Computed values

1. (10-10) Al3RuZr2 surface [P63/mmc]: r2SCAN meta-GGA E_vac − EF 3.69 eV
2. AlH3 [R-3c], at 5 GPa: WC electron effective mass m* 0.33 m_e
3. Sc2HgO4 [C2/m]: r2SCANh computed Eg (direct) 3.42 eV, computed E_gap with SO coupling 3.32 eV, density 6.74 g/cm3, formation energy with respect to competing phases 95 meV per atom
4. lanthanum orthophosphate [I41/a]: r2SCAN meta-GGA Vzz(La) -5.66 ×10²¹ V/m², asymmetry parameter of the electric field gradient at La 0.00, abs(CQ) for La 28.2 MHz, highest NQR transition frequency for La 6.05 MHz, Vzz(P) 0.76 ×10²¹ V/m², asymmetry parameter of the electric field gradient at P 0.00
5. Pb2TiCaO6 [F-43m], in the unit cell of SrTiPb2O6: HSE06 hybrid DFT average nearest-neighbor distance ⟨dNN⟩ 2.146 angstrom, mean bond length between the Ca site and its 12 nearest neighbours 2.872 angstrom
6. C12H12Br3N2Sb [P-1]: r2SCAN+rVV10 electron effective mass for density of states calculations 2.3 m_e, effective density of states for electrons at T = 300 K 8.7e+19 per cm³, gap to the next-higher conduction band 0.05 eV, hole effective mass 6.3 m_e, hole DOS effective mass 5.4 m_e, effective density of states at the valence band edge at 300 K 3.1e+20 per cm³
7. Pd3AuSn [C2/c]: r2SCAN meta-GGA plasma frequency 5.82 eV, r.m.s. Fermi speed 7.54 ×10⁵ m/s, bulk resistivity × electron mean free path 11.5 ×10⁻¹⁶ Ω m², minimum unscreened plasma frequency 5.20 eV, largest principal value of ωp 6.51 eV, ρλ product along the best axis 9.65 ×10⁻¹⁶ Ω m²
8. Zn3Au2CuHf3 [P-62m]: r2SCAN meta-GGA K0 146 GPa